Computed values

## Br6IrPd in C2/m
r²SCAN+rVV10 results
Bader partial charge averaged over Pd sites: 0.51 e
Bader partial charge averaged over Ir sites: 0.77 e
Bader partial charge averaged over Br sites: -0.21 e

## Eu2Hf2O7 pyrochlore
DFT-r2SCAN results
magnetic moment: 1.1 μB per atom

## O24PdSn5Sr12(001) surface in P-1
DFT-r2SCAN results
valence band maximum below the vacuum level: 4.1 eV

## rhombohedral Al2O3(0001) on top of rhombohedral Sb2Te2Se(0001)
r²SCAN+rVV10 results
work of interfacial separation: 0.386 J/m2
d_min (film–substrate): 3.01 Å
interfacial dipole energy: 0.786 eV